Simulation summary

Ba2NiB2O6 [C2/m] by r2SCAN meta-GGA (remark: other calculations of this phase find no net moment) → magnetic moment 2.00 μB/formula unit
B<sub>2</sub>CrMo [I4<sub>1</sub>md] by DFT-LDA → magnetic moment 0.00 μB/formula unit
Li3YSb2 [P-3m1] by DFT (PBE) → magnetic moment 0.00 μB/formula unit
Al<sub>6</sub>Ba<sub>2</sub>FeO<sub>12</sub> [R-3] by r2SCAN meta-GGA (remark: another spin order may be lower) → magnetic moment 4.03 μB/formula unit
BKLi<sub>2</sub>P<sub>2</sub> [I4/mmm] by DFT (PBE) → magnetic moment 0.00 μB/formula unit
Te<sub>3</sub>Y<sub>2</sub> [P4<sub>2</sub>/mmc] by optB86b-vdW → magnetic moment 0.00 μB/formula unit
CuKTe<sub>3</sub>U [Cmcm] by r2SCAN+rVV10 → magnetic moment 0.00 μB/formula unit
RbS<sub>2</sub>Tb [R-3m] by r2SCAN meta-GGA (remark: 4f moments left out) → magnetic moment 0.00 μB/formula unit
CoHfRuSi [F-43m] by r2SCAN meta-GGA (remark: another spin order may be lower) → magnetic moment 1.0 μB/formula unit
Al<sub>6</sub>CrMn [P4/mmm] by TASK (remark: another spin order may be lower) → magnetic moment 4.80 μB/formula unit
Al2SiO5 [P21] by r2SCAN0 → magnetic moment 0.00 μB/formula unit
L12 FePt<sub>3</sub> [Pm-3m] by vdW-DF-cx (remark: not the ground state) → magnetic moment 4.23 μB/formula unit